hexagonal La (0001) on top of GdNbO4 (22-1); r²SCAN+rVV10; minimum distance across the interface d_min 2.39 Å; interface dipole potential step ΔV -0.17 eV
Li (100) on top of NbAs (001); r²SCAN+rVV10; minimum distance across the interface d_min 2.51 Å
ThNi2 (0001) on top of ScTaO4 (010); r²SCAN+rVV10; minimum distance across the interface d_min 1.90 Å
YPt2 (110) on top of monoclinic Al2O3 (100); r²SCAN+rVV10; minimum distance across the interface d_min 2.28 Å; interface dipole potential step ΔV 1.29 eV